DFT results

orthorhombic W2MoS9 [Cmmm] by r2SCAN meta-GGA => cell volume 663.1 Å³, number of formula units Z 2, volume per atom 27.63 Å³
Nb3Be2Ge2 [Immm] by DFT (PBEsol) => cell volume (14 atoms) 195.2 Å³
orthorhombic CeRh3Si2 [Imma] by r2SCAN meta-GGA => cell volume (Z = 4) 388.1 Å³
hexagonal Mn3Fe [P6_3/mmc] by MEAM (force field) => cell volume (Z = 2) 97.93 Å³
cubic TiTaMnPt [F-43m] by HSE06 hybrid DFT => cell volume 240.1 Å³, number of atoms in the cell 16, volume per atom 15.00 Å³
orthorhombic Nd2S3 [Pnma] by r2SCAN meta-GGA => cell volume (Z = 4) 478.0 Å³
rhombohedral AlInGa2O6 [R3] by DFT (PBEsol) => cell volume (hexagonal axes) 302.2 Å³, number of atoms in the cell 30
orthorhombic VNi3P3 [Pmmn] by r2SCAN+rVV10 => cell volume 169.5 Å³, number of formula units Z 2
monoclinic NbW3Si8 [C2/m] by DFT (PBEsol) => cell volume (24 atoms) 328.0 Å³, volume per atom 13.67 Å³
orthorhombic Mo3Ga4 [Immm] by r2SCAN meta-GGA => cell volume 209.7 Å³, number of formula units Z 2
trigonal GeSi11C12 [P31m] by r2SCAN meta-GGA => cell volume 251.0 Å³, number of atoms in the cell 24
HfZr3O8 [Immm] by DFT (PBE) => cell volume 312.3 Å³, number of atoms in the cell 24
rock-salt YSb [Fm-3m] by SCAN => cell volume (Z = 4) 238.1 Å³
tetragonal Mg2SnZnO4 [I4mm] by PET-OMat-S+D3(BJ) (machine-learned potential) => cell volume (Z = 2) 185.8 Å³
SbSiTe4 [P3] by r2SCAN+rVV10 => cell volume 2529 Å³, number of atoms in the cell 78
rhombohedral AlB3N3Sb [R3m] by MACE-MPA-0 (machine-learned potential) => cell volume (hexagonal axes, 24 atoms) 242.1 Å³, volume per atom 10.09 Å³
PaBr2Cl2 [Cmmm] by r2SCAN+rVV10 => cell volume (10 atoms) 325.9 Å³
monoclinic Cu2CdSiS4 [Pc] by PET-OMat-S (machine-learned potential) => cell volume 313.4 Å³, number of formula units Z 2
Cs2RbRhCl6 [Fm-3m] by DFT (PBEsol) => cell volume (40 atoms) 1224 Å³
rhombohedral MnTcO3 [R32] by HSE06 hybrid DFT => cell volume (hexagonal axes) 336.0 Å³, number of formula units Z 6, volume per atom 11.20 Å³
A15 Mo3Ge [Pm-3n] by mBEEF => cell volume 117.8 Å³, number of atoms in the cell 8
tetragonal Ba2FeO2F2 [I4/mmm] by r2SCAN meta-GGA => cell volume (Z = 2) 240.5 Å³, volume per atom 17.18 Å³
cubic CdRh2Sn [Fm-3m] by DFT (PBEsol) => cell volume (16 atoms) 256.9 Å³
SrIrSnH2 [P63/mmc] by r2SCAN meta-GGA => cell volume 164.6 Å³, number of formula units Z 2